First-principles data

The (10-10) surface of barium magnesium iron hydride BaMg₂FeH₈ [P-3m1] (7.8 Å thick) was studied in DFT (PBEsol), where its surface energy σ equals 0.5 J/m2. the zinc selenide ZnSe [R3m] was studied in DFT (r2SCAN), where its high-frequency dielectric constant ε∞ equals 6.34, its lattice contribution to the static dielectric constant equals 3.00, its refractive index (RI) equals 2.52, its optical anisotropy Δn equals 0.011, its sub-bandgap reflectance equals 0.186 and its high-frequency polarizability α∞ equals 6.96 Å³ per formula unit. Experiment gives ZnSe (F-43m) an electronic permittivity of 6.2 and a refractive index of 2.4 (mean value). Within DFT (r2SCAN), the (101) surface of Y₃CBi [P4/mbm] (7.9 Å thick) is found to have a mean NN distance of 2.478 angstrom, a slab thickness d between the centres of the outermost atoms of 7.576 angstrom and a shortest interatomic contact of 2.163 angstrom. Within DFT (r2SCAN), AlB4N5 [R3m] (at 10 GPa) is found to have a lowest zone-center optical phonon frequency (negative if imaginary) of 181.4 cm-1, a mean phonon thermal conductivity κph at a temperature of 300 K of 233.3 W/mK, a lattice thermal conductivity perpendicular to the c axis at 300 K of 304.3 W/mK and a mean κ_lat of the monoisotopic crystal at T = 300 K of 289.6 W/mK. Within r2SCAN+rVV10, the potassium vanadium nitride KVN₂ [C2/c] is found to have a V/N of 17 A^3/atom. the amorphous HfSiO₄/In interface was studied in DFT (r2SCAN) (remark: a learned potential made the glass), where its metal work function after separation from the dielectric equals 3.93 eV and its unrelaxed W_sep equals 0.204 J/m2. scheelite ZrGeO₄ (biaxially strained by -1.6% in the (100) plane) was studied in DFT (LDA), where its strain energy equals 7.014 meV per atom and its mean in-plane stress σ∥ (positive = tensile) equals -6.590 GPa. the barium bismuth chloride Ba₂BiCl [R-3m] was studied in r2SCAN shifted to the HSE06 gap + spin-orbit coupling, where its theoretical offset of the absorption onset above the band gap equals 0.33 eV, its direct optical absorption onset E_onset at 10 μm⁻¹ equals 1.70 eV, its α_direct at λ = 589 nm equals 22 per μm and its ideal solar cell efficiency for a 0.5 μm thick absorber with direct absorption only equals 20.2 %. Within r2SCAN+rVV10, (NH₄)₂S₂O₈ [P2₁/c] is found to have a cV(298 K) of 1.08 kJ/(kg K). Ra3MnSn2O9 [P-3m1] was studied in r2SCAN+U, where its net magnetic moment μ equals 0.0 μB/atom. Li2B4O7 [I41cd] was studied in rVV10, where its elastic stiffness c33 equals 44.9 GPa, its elastic stiffness c44 equals 53.7 GPa and its elastic stiffness c66 equals 52.5 GPa. Measurements on it find a C33 of 54.2 GPa (single crystal, 298 K), a C44 of 57.3 GPa (tetragonal) and a C66 of 46.4 GPa (tetragonal). K₃NaMoWO₈ [P3m1] (+0.5% [11-20] uniaxial strain) was studied in MACE-MPA-0 (machine-learned potential) (remark: doubtful: the cells may differ in a second way, such as a distortion that only some of them made, so their differences needn't come from the stated change; without LO-TO splitting), where its highest-frequency Γ mode without LO–TO splitting equals 880 cm-1. Within r2SCANh, Ag15CuGa8B8O32 [I-4] is found to have a theoretical SOC-corrected band gap of 0.58 eV, a D_calc of 6.65 g/cm³ and a formation energy with respect to competing phases of 90 meV per atom. Within DFT (r2SCAN), Rh₄PdBe₅ intermetallic [P4/mmm] is found to have an average Bader charge of Rh of -1.67 e, an average Bader charge of Pd of -1.16 e and an average Bader charge of Be of 1.57 e. Hf₆ZnIn₅ intermetallic [Cmmm] was studied in DFT (r2SCAN), where its intensity reflection coefficient at 450 nm equals 44 %, its intensity reflection coefficient at 550 nm equals 46 %, its intensity reflection coefficient at 633 nm equals 47 % and its intensity reflection coefficient at 650 nm equals 47 %. ZrSiSe₄ [Cmc2₁] was studied in r2SCAN+rVV10, where its V/N equals 24 A^3/atom. Al₃Sc(111) on top of NbB(111) was studied in r2SCAN+rVV10, where its work of separation W_sep equals 3.24 J/m2, its metal–substrate work of adhesion Wa (not exceeding 2σ_metal) equals 3.00 J/m2, its equilibrium wetting angle θeq equals 0 degrees and its separation between the metal and substrate slabs equals 1.89 angstrom. Y₄SiSe₃ [Pm-3m] was studied in DFT (r2SCAN), where its net magnetic moment μ equals 0.0 μB/atom. Within hybrid DFT (HSE06), the (11-20) surface of SrCuO6I [P312] (10.3 Å film) is found to have a largest local magnetic moment (spin contribution) of 0.800 μB. FeNiPt4 [Cmmm] was studied in DFT (r2SCAN), where its EFG Vzz (Fe) equals -2.33 ×10²¹ V/m², its electric field gradient asymmetry η at the iron nucleus equals 0.04, its EFG Vzz (Ni) equals -2.85 ×10²¹ V/m², its electric field gradient asymmetry η at the nickel nucleus equals 0.74, its magnitude of CQ(Ni) equals 11.2 MHz and its maximum nickel nuclear quadrupole resonance (NQR) frequency equals 6.07 MHz. Hg3Cd3SeTe5 [P3m1] was studied in DFT (r2SCAN), where its V/N equals 34 A^3/atom. Within MACE-MPA-0 (machine-learned potential), the silver silicide AgSi [Immm] is found to have a lowest zone-center optical phonon frequency (negative if imaginary) of 44.68 cm-1. monoclinic AgSbS₂ [C2/c] was studied in hybrid DFT (HSE06), where its theoretical band gap equals 2.1 eV. Measurements on it find a band gap of 1.7 eV (miargyrite). VMo2Ir3 [Pmmm] was studied in DFT (r2SCAN), where its g(EF) equals 0.69 per eV per atom. Within hybrid DFT (HSE06), FeCO3 [C2/c] is found to have a high-frequency dielectric constant ε∞ of 3.19, a refractive index (RI) of 1.79, an optical anisotropy Δn of 0.232, a sub-bandgap reflectance of 0.080 and a high-frequency polarizability α∞ of 4.94 Å³ per formula unit. As measured, FeCO3 (siderite, R-3c) has a refractive index of 1.79 (at 589 nm, mean of principal indices) and a size of the birefringence of 0.242 (at 589 nm, uniaxial negative). Mn₃SeI₇ [P3m1] was studied in r2SCAN+U+rVV10, where its free-carrier plasma frequency equals 1.23 eV, its root-mean-square Fermi velocity equals 1.66 ×10⁵ m/s, its ρ0 × λ equals 62.6 ×10⁻¹⁶ Ω m², its ħω_p,min equals 1.15 eV, its highest plasma frequency ωp in any direction equals 1.27 eV and its figure of merit ρλ along the optimal transport axis equals 61.1 ×10⁻¹⁶ Ω m². Within r2SCAN + spin-orbit coupling, negative charge carriers (e⁻) in bismuth oxide Bi₄O₇ [P-1] is found to have a thermoelectric power at 900 K and a carrier density of 1e+18 cm⁻³ of -667 uV/K, a thermoelectric power at 900 K and a carrier density of 1e+19 cm⁻³ of -471 uV/K, a thermoelectric power at 900 K and a carrier density of 1e+20 cm⁻³ of -274 uV/K and a thermoelectric power at 900 K and a carrier density of 1e+21 cm⁻³ of -92 uV/K. Within r2SCAN+rVV10, monoclinic HfZrO₄(001) on a cubic TaN(100) substrate (remark: carriers leaked into the film; this method missed its lab check) is found to have a static relative permittivity of the film normal to the interface of 19.9. Na2BeGeSeS3 [P1] was studied in DFT (PBEsol), where its formation enthalpy equals -0.9 eV per atom. Within r2SCAN+SOC, Ti2FeIr [P4/mmm] is found to have a D(E) averaged from about 0.2 eV below to about 0.2 eV above EF of 0.502 states/eV per atom, a largest local magnetic moment (spin contribution) of 1.592 μB and a maximum absolute m_orb over all atomic sites of 0.020 μB. NbMoAgAl₅ intermetallic [Pmm2] was studied in DFT (PBEsol), where its V/N equals 15 A^3/atom. the rubidium yttrium neptunium sulfide Rb₄YNp₃S₈ [R-3m] was studied in r2SCAN+rVV10, where its average Bader charge of Rb equals 0.80 e, its average Bader charge of Y equals 2.03 e, its average Bader charge of Np equals 1.88 e and its average Bader charge of S equals -1.36 e.